DFT results

Q: What does r2SCAN+rVV10 give for Bi2Mg8Te5 in I-4m2?
A: The density ρ is 4.26 g cm⁻³, the E_hull (compound itself excluded from the hull) is 12 meV per atom and the E_coh per atom is 2.92 eV/atom.